K2NiF4-type Ba2RuO4, neutral missing O atom (v_O), O-rich by r2SCAN → energy of formation 3.7 eV
trigonal CdZn3S3Se (P3m1), neutral Cd on the Zn site (Cd_Zn) (next to 1 S and 3 Se), 32 atoms per supercell, pure elements as reference by HSE06 (remark: doubtful: it includes the strain energy of another functional's geometry) → energy of formation 0.6 eV
tetragonal LaRhSn3 (I4mm), neutral missing La atom (v_La), 25 atoms per supercell, pure elements as reference by PET-OMAD-S (machine-learned potential) → energy of formation 3.2 eV
tetragonal Au3Ag2 (P4/m), neutral missing Au atom (v_Au) (next to 8 Ag and 4 Au), supercell of 30 atoms, under gold-rich conditions by HSE06 (remark: doubtful: it includes the strain energy of another functional's geometry) → energy of formation 0.9 eV
rhombohedral Ti6NbMoC4 (R3m), neutral Nb on the Ti site (Nb_Ti) (site 2 of 2), 24 atoms per supercell, pure elements as reference by r2SCAN+SOC (remark: doubtful: it includes the strain energy of another functional's geometry) → energy of formation 0.4 eV
monoclinic Rb2ThCl2I4 (C2/m), neutral interstitial O atom (O_i), 36 atoms per supercell, pure elements as reference by MACE-MPA-0+D3(BJ) (machine-learned potential) → energy of formation -1.3 eV
tetragonal LaCoGe3 (I4mm), neutral missing La atom (v_La), La-rich by r2SCAN → energy of formation 4.1 eV
TiVGaC (Pnma), neutral C vacancy, C-rich by r2SCAN → energy of formation 3.3 eV
tetragonal CaMg14Zr (P4/mmm), neutral interstitial O atom (O_i), 32 atoms per supercell, pure elements as reference by PBEsol → energy of formation -4.4 eV
HfZr2Pd (P4/mmm), neutral Pd-on-Zr antisite, 32-atom cell, from the pure elements by r2SCAN-L (remark: doubtful: it includes the strain energy of another functional's geometry) → energy of formation -0.3 eV
β-Ti3Au (Pm-3n), neutral missing Au atom (v_Au), Au-rich by r2SCAN → energy of formation 4.6 eV
LuGG garnet, neutral missing Ga atom (v_Ga), 24d site (0.38, 0, 0.25), Ga-rich conditions by r2SCAN → energy of formation 8.9 eV